tetragonal LaIrAl$_5$ [P4/mmm] was studied in DFT-r2SCAN, where its plasma frequency ω$_p$ equals 4.60 eV, its √⟨v_F²⟩ equals 8.11 ×10⁵ m/s, its product of resistivity and mean free path equals 19.4 ×10⁻¹⁶ Ω m², its ω$_p$,min equals 2.91 eV, its largest principal plasma frequency equals 5.24 eV and its resistivity–mean free path product along the best axis equals 15.0 ×10⁻¹⁶ Ω m².
rhombohedral YTi$_6$Sn$_4$ [R$\bar{3}$m] was studied in DFT-r2SCAN, where its plasma frequency ω$_p$ equals 2.48 eV, its √⟨v_F²⟩ equals 2.80 ×10⁵ m/s, its product of resistivity and mean free path equals 24.3 ×10⁻¹⁶ Ω m², its ω$_p$,min equals 1.83 eV, its largest principal plasma frequency equals 2.75 eV and its resistivity–mean free path product along the best axis equals 20.5 ×10⁻¹⁶ Ω m².
orthorhombic FeCoGaAl [Pmmm] was studied in DFT-r2SCAN, where its plasma frequency ω$_p$ equals 4.20 eV, its √⟨v_F²⟩ equals 4.44 ×10⁵ m/s, its product of resistivity and mean free path equals 13.7 ×10⁻¹⁶ Ω m², its ω$_p$,min equals 3.94 eV, its largest principal plasma frequency equals 4.33 eV and its resistivity–mean free path product along the best axis equals 12.1 ×10⁻¹⁶ Ω m².
monoclinic Y$_2$Zr$_4$In$_3$N$_3$ [C2/c] was studied in DFT-r2SCAN, where its plasma frequency ω$_p$ equals 2.71 eV, its √⟨v_F²⟩ equals 4.07 ×10⁵ m/s, its product of resistivity and mean free path equals 29.0 ×10⁻¹⁶ Ω m², its ω$_p$,min equals 1.47 eV, its largest principal plasma frequency equals 3.33 eV and its resistivity–mean free path product along the best axis equals 20.0 ×10⁻¹⁶ Ω m².
Within DFT-r2SCAN, orthorhombic Zr$_7$Co$_2$Pt$_2$ [Imm2] is found to have a plasma frequency ω$_p$ of 2.34 eV, a √⟨v_F²⟩ of 2.04 ×10⁵ m/s, a product of resistivity and mean free path of 20.8 ×10⁻¹⁶ Ω m², an ω$_p$,min of 1.44 eV, a largest principal plasma frequency of 3.39 eV and a resistivity–mean free path product along the best axis of 11.1 ×10⁻¹⁶ Ω m².
Within DFT-r2SCAN, Y6Sc2Mg [P42/mnm] is found to have a plasma frequency ω$_p$ of 1.60 eV, a √⟨v_F²⟩ of 1.76 ×10⁵ m/s, a product of resistivity and mean free path of 36.8 ×10⁻¹⁶ Ω m², an ω$_p$,min of 1.13 eV, a largest principal plasma frequency of 2.27 eV and a resistivity–mean free path product along the best axis of 18.8 ×10⁻¹⁶ Ω m².
hexagonal CaNi$_6$Si$_4$ [P$\bar{6}$m2] was studied in DFT-r2SCAN, where its plasma frequency ω$_p$ equals 3.34 eV, its √⟨v_F²⟩ equals 3.39 ×10⁵ m/s, its product of resistivity and mean free path equals 16.4 ×10⁻¹⁶ Ω m², its ω$_p$,min equals 2.97 eV, its largest principal plasma frequency equals 3.98 eV and its resistivity–mean free path product along the best axis equals 12.2 ×10⁻¹⁶ Ω m².
Within DFT-r2SCAN, orthorhombic Pd$_3$Se [Cmcm] is found to have a plasma frequency ω$_p$ of 3.59 eV, a √⟨v_F²⟩ of 4.08 ×10⁵ m/s, a product of resistivity and mean free path of 17.0 ×10⁻¹⁶ Ω m², an ω$_p$,min of 3.42 eV, a largest principal plasma frequency of 3.75 eV and a resistivity–mean free path product along the best axis of 16.0 ×10⁻¹⁶ Ω m².
orthorhombic Ca$_3$Pt$_2$Bi$_3$ [Cmcm] was studied in r2SCAN+rVV10, where its plasma frequency ω$_p$ equals 2.55 eV, its √⟨v_F²⟩ equals 4.61 ×10⁵ m/s, its product of resistivity and mean free path equals 36.6 ×10⁻¹⁶ Ω m², its ω$_p$,min equals 2.03 eV, its largest principal plasma frequency equals 3.08 eV and its resistivity–mean free path product along the best axis equals 26.3 ×10⁻¹⁶ Ω m².
Within r2SCAN+rVV10, monoclinic Pt$_2$Bi$_2$Te [P2$_1$/m] is found to have a plasma frequency ω$_p$ of 3.49 eV, a √⟨v_F²⟩ of 5.11 ×10⁵ m/s, a product of resistivity and mean free path of 22.6 ×10⁻¹⁶ Ω m², an ω$_p$,min of 2.59 eV, a largest principal plasma frequency of 4.55 eV and a resistivity–mean free path product along the best axis of 13.6 ×10⁻¹⁶ Ω m².
Within DFT-r2SCAN, monoclinic W$_2$P$_3$ [C2/m] is found to have a plasma frequency ω$_p$ of 2.89 eV, a √⟨v_F²⟩ of 4.03 ×10⁵ m/s, a product of resistivity and mean free path of 26.2 ×10⁻¹⁶ Ω m², an ω$_p$,min of 2.08 eV, a largest principal plasma frequency of 3.91 eV and a resistivity–mean free path product along the best axis of 16.4 ×10⁻¹⁶ Ω m².
tetragonal Fe$_5$Rh$_4$Ir [P4/mmm] was studied in DFT-r2SCAN, where its plasma frequency ω$_p$ equals 5.29 eV, its √⟨v_F²⟩ equals 4.13 ×10⁵ m/s, its product of resistivity and mean free path equals 10.7 ×10⁻¹⁶ Ω m², its ω$_p$,min equals 4.90 eV, its largest principal plasma frequency equals 5.48 eV and its resistivity–mean free path product along the best axis equals 9.68 ×10⁻¹⁶ Ω m².
tetragonal CaCu$_2$Al$_2$ [I4/mmm] was studied in DFT-r2SCAN, where its plasma frequency ω$_p$ equals 6.44 eV, its √⟨v_F²⟩ equals 7.91 ×10⁵ m/s, its product of resistivity and mean free path equals 9.97 ×10⁻¹⁶ Ω m², its ω$_p$,min equals 6.33 eV, its largest principal plasma frequency equals 6.65 eV and its resistivity–mean free path product along the best axis equals 9.78 ×10⁻¹⁶ Ω m².
orthorhombic La$_3$Pd$_3$Cu$_2$ [Cmcm] was studied in DFT-r2SCAN, where its plasma frequency ω$_p$ equals 2.24 eV, its √⟨v_F²⟩ equals 2.86 ×10⁵ m/s, its product of resistivity and mean free path equals 31.0 ×10⁻¹⁶ Ω m², its ω$_p$,min equals 1.79 eV, its largest principal plasma frequency equals 2.70 eV and its resistivity–mean free path product along the best axis equals 22.0 ×10⁻¹⁶ Ω m².
orthorhombic Sr$_2$Al$_3$Si [Pmm2] was studied in DFT-r2SCAN, where its plasma frequency ω$_p$ equals 2.99 eV, its √⟨v_F²⟩ equals 5.34 ×10⁵ m/s, its product of resistivity and mean free path equals 30.7 ×10⁻¹⁶ Ω m², its ω$_p$,min equals 2.81 eV, its largest principal plasma frequency equals 3.09 eV and its resistivity–mean free path product along the best axis equals 28.1 ×10⁻¹⁶ Ω m².
Within DFT-r2SCAN, tetragonal La$_2$Pt$_3$AlSi$_4$ [P$\bar{4}$m2] is found to have a plasma frequency ω$_p$ of 4.48 eV, a √⟨v_F²⟩ of 6.34 ×10⁵ m/s, a product of resistivity and mean free path of 17.1 ×10⁻¹⁶ Ω m², an ω$_p$,min of 2.34 eV, a largest principal plasma frequency of 5.24 eV and a resistivity–mean free path product along the best axis of 12.8 ×10⁻¹⁶ Ω m².
orthorhombic Ba$_2$MgAlTe$_5$ [Cmc2$_1$] was studied in r2SCAN+rVV10, where its plasma frequency ω$_p$ equals 1.20 eV, its √⟨v_F²⟩ equals 1.97 ×10⁵ m/s, its product of resistivity and mean free path equals 69.9 ×10⁻¹⁶ Ω m², its ω$_p$,min equals 0.84 eV, its largest principal plasma frequency equals 1.68 eV and its resistivity–mean free path product along the best axis equals 37.5 ×10⁻¹⁶ Ω m².
Within DFT-r2SCAN, orthorhombic BaCu$_2$Si$_2$ [Cmcm] is found to have a plasma frequency ω$_p$ of 4.25 eV, a √⟨v_F²⟩ of 6.06 ×10⁵ m/s, a product of resistivity and mean free path of 17.3 ×10⁻¹⁶ Ω m², an ω$_p$,min of 3.05 eV, a largest principal plasma frequency of 5.21 eV and a resistivity–mean free path product along the best axis of 12.4 ×10⁻¹⁶ Ω m².
tetragonal PtAuIn$_4$ [P4/mmm] was studied in DFT-r2SCAN, where its plasma frequency ω$_p$ equals 7.46 eV, its √⟨v_F²⟩ equals 12.1 ×10⁵ m/s, its product of resistivity and mean free path equals 11.0 ×10⁻¹⁶ Ω m², its ω$_p$,min equals 7.22 eV, its largest principal plasma frequency equals 7.57 eV and its resistivity–mean free path product along the best axis equals 10.7 ×10⁻¹⁶ Ω m².
tetragonal ZrPd$_6$Pt [P4/mmm] was studied in DFT-r2SCAN, where its plasma frequency ω$_p$ equals 4.05 eV, its √⟨v_F²⟩ equals 3.54 ×10⁵ m/s, its product of resistivity and mean free path equals 13.2 ×10⁻¹⁶ Ω m², its ω$_p$,min equals 3.65 eV, its largest principal plasma frequency equals 4.24 eV and its resistivity–mean free path product along the best axis equals 12.8 ×10⁻¹⁶ Ω m².
Within DFT-r2SCAN, Ti3Ir [Fm-3m] is found to have a plasma frequency ω$_p$ of 2.72 eV, a √⟨v_F²⟩ of 2.76 ×10⁵ m/s and a product of resistivity and mean free path of 20.8 ×10⁻¹⁶ Ω m².
orthorhombic La$_5$In$_2$Te$_2$ [Cmce] was studied in r2SCAN+rVV10, where its plasma frequency ω$_p$ equals 1.37 eV, its √⟨v_F²⟩ equals 1.83 ×10⁵ m/s, its product of resistivity and mean free path equals 52.2 ×10⁻¹⁶ Ω m², its ω$_p$,min equals 1.36 eV, its largest principal plasma frequency equals 1.39 eV and its resistivity–mean free path product along the best axis equals 48.9 ×10⁻¹⁶ Ω m².
Within DFT-r2SCAN, tetragonal NbPt$_5$Al [P4/mmm] is found to have a plasma frequency ω$_p$ of 3.22 eV, a √⟨v_F²⟩ of 5.38 ×10⁵ m/s, a product of resistivity and mean free path of 30.8 ×10⁻¹⁶ Ω m², an ω$_p$,min of 2.32 eV, a largest principal plasma frequency of 3.58 eV and a resistivity–mean free path product along the best axis of 24.3 ×10⁻¹⁶ Ω m².
Within DFT-r2SCAN, hexagonal Mg$_6$ZnIn [P$\bar{6}$m2] is found to have a plasma frequency ω$_p$ of 6.13 eV, a √⟨v_F²⟩ of 9.63 ×10⁵ m/s, a product of resistivity and mean free path of 13.4 ×10⁻¹⁶ Ω m², an ω$_p$,min of 5.88 eV, a largest principal plasma frequency of 6.25 eV and a resistivity–mean free path product along the best axis of 13.0 ×10⁻¹⁶ Ω m².
Within DFT-r2SCAN, hexagonal Hf$_6$CuAl$_2$ [P$\bar{6}$2m] is found to have a plasma frequency ω$_p$ of 3.99 eV, a √⟨v_F²⟩ of 4.11 ×10⁵ m/s, a product of resistivity and mean free path of 13.3 ×10⁻¹⁶ Ω m², an ω$_p$,min of 2.00 eV, a largest principal plasma frequency of 6.30 eV and a resistivity–mean free path product along the best axis of 5.54 ×10⁻¹⁶ Ω m².
rhombohedral CaLa$_2$Cu$_2$Al$_7$ [R$\bar{3}$m] was studied in DFT-r2SCAN, where its plasma frequency ω$_p$ equals 4.13 eV, its √⟨v_F²⟩ equals 5.72 ×10⁵ m/s, its product of resistivity and mean free path equals 17.4 ×10⁻¹⁶ Ω m², its ω$_p$,min equals 3.62 eV, its largest principal plasma frequency equals 4.36 eV and its resistivity–mean free path product along the best axis equals 15.3 ×10⁻¹⁶ Ω m².
tetragonal SrRhIrAs$_2$ [I$\bar{4}$m2] was studied in DFT-r2SCAN, where its plasma frequency ω$_p$ equals 4.31 eV, its √⟨v_F²⟩ equals 5.92 ×10⁵ m/s, its product of resistivity and mean free path equals 16.3 ×10⁻¹⁶ Ω m², its ω$_p$,min equals 4.18 eV, its largest principal plasma frequency equals 4.54 eV and its resistivity–mean free path product along the best axis equals 14.9 ×10⁻¹⁶ Ω m².
orthorhombic Y$_2$Pd$_3$P [Fmmm] was studied in DFT-r2SCAN, where its plasma frequency ω$_p$ equals 2.42 eV, its √⟨v_F²⟩ equals 4.02 ×10⁵ m/s, its product of resistivity and mean free path equals 36.3 ×10⁻¹⁶ Ω m², its ω$_p$,min equals 0.94 eV, its largest principal plasma frequency equals 2.96 eV and its resistivity–mean free path product along the best axis equals 24.2 ×10⁻¹⁶ Ω m².
Within DFT-r2SCAN, orthorhombic V$_5$CrRu$_6$ [Cmmm] is found to have a plasma frequency ω$_p$ of 4.06 eV, a √⟨v_F²⟩ of 3.21 ×10⁵ m/s, a product of resistivity and mean free path of 11.4 ×10⁻¹⁶ Ω m², an ω$_p$,min of 3.75 eV, a largest principal plasma frequency of 4.34 eV and a resistivity–mean free path product along the best axis of 9.77 ×10⁻¹⁶ Ω m².
rhombohedral HgPtO$_2$ [R$\bar{3}$m] was studied in DFT-r2SCAN, where its plasma frequency ω$_p$ equals 1.83 eV, its √⟨v_F²⟩ equals 2.40 ×10⁵ m/s, its product of resistivity and mean free path equals 41.0 ×10⁻¹⁶ Ω m², its ω$_p$,min equals 1.17 eV, its largest principal plasma frequency equals 2.09 eV and its resistivity–mean free path product along the best axis equals 35.5 ×10⁻¹⁶ Ω m².
monoclinic La$_6$Sb$_3$As$_2$P [C2/m] was studied in r2SCAN+rVV10, where its plasma frequency ω$_p$ equals 0.95 eV, its √⟨v_F²⟩ equals 4.01 ×10⁵ m/s, its product of resistivity and mean free path equals 228 ×10⁻¹⁶ Ω m², its ω$_p$,min equals 0.89 eV, its largest principal plasma frequency equals 0.99 eV and its resistivity–mean free path product along the best axis equals 214 ×10⁻¹⁶ Ω m².
tetragonal Ni$_{15}$Zn$_4$Ge [P4/mmm] was studied in DFT-r2SCAN, where its plasma frequency ω$_p$ equals 3.89 eV, its √⟨v_F²⟩ equals 3.20 ×10⁵ m/s, its product of resistivity and mean free path equals 12.2 ×10⁻¹⁶ Ω m², its ω$_p$,min equals 3.32 eV, its largest principal plasma frequency equals 4.14 eV and its resistivity–mean free path product along the best axis equals 10.7 ×10⁻¹⁶ Ω m².